| Crystal | Space group | System | Theory | Result |
|---|---|---|---|---|
| Ti5Si3O | P63/mcm, No. 193 | - | r²SCAN | electric field gradient Vzz at Si 4.00 ×10²¹ V/m²; silicon electric field gradient (EFG) asymmetry parameter 0.79; electric field gradient Vzz at O -2.06 ×10²¹ V/m²; oxygen electric field gradient (EFG) asymmetry parameter 0.00; size of the O NMR quadrupolar coupling CQ 1.27 MHz; highest O NQR frequency 0.382 MHz |
| Ti2Pt2SnSi | Pm, No. 6 | silicon vacancy defect (Vac_{Si}), Wyckoff site 1a, x = 0.25, y = 0, z = 0.24 | HSE | double donor level (2+/+) above Ev 0.19 eV; double donor level (2+/+) below Ec 1.24 eV; donor level (+/0) above Ev 0.31 eV; donor level (+/0) below Ec 1.12 eV; acceptor level (0/-) above Ev 0.63 eV; acceptor level (0/-) below Ec 0.80 eV |
| alpha-calcium difluoride | - | oxygen-yttrium pair (O_{F}–Y_{Ca}) | HSE | net spin moment at charge +1 1 μ_B; net spin moment at charge 0 0 μ_B |
| Ti5AgZn4 | P4/mmm | - | r²SCAN | incompressibility 116 GPa |
| Sr2Pa(SH)S4 | Cmc21, No. 36 | - | r²SCAN | energy separation between the two highest valence bands 0.00 eV |
| CaSb2O4 | C2/m, No. 12 | - | HSE | theoretical band gap Eg 3.67 eV |
| Ba6As2N | P21/c, No. 14 | - | r²SCAN+rVV10 | electron population outside the atomic regions per formula unit 0.10 |
| Sc3Mg2Zn2 | C2/m, No. 12 | - | r²SCAN | electric field gradient Vzz at Mg -0.35 ×10²¹ V/m²; magnesium electric field gradient (EFG) asymmetry parameter 0.95; size of the Mg NMR quadrupolar coupling CQ 1.69 MHz; highest Mg NQR frequency 0.450 MHz; electric field gradient Vzz at Zn 1.98 ×10²¹ V/m²; zinc electric field gradient (EFG) asymmetry parameter 0.25 |
| In2SbS2 | P-3m1, No. 164 | - | HSE | theoretical band gap Eg 0.13 eV |
| UO2(O2)·4H2O | C2/c, No. 15 | - | r²SCAN+rVV10 | CBM effective mass 15.00 m_0 |
| NASICON-type RbHf2(PO4)3 | - | - | r²SCAN | shortest P–O distance 1.53 Å; shortest Hf–O distance 2.06 Å; shortest Rb–O distance 2.94 Å |
| La8Co2C | C2/m | - | r²SCAN | second-order elastic constant C46 1.8 GPa |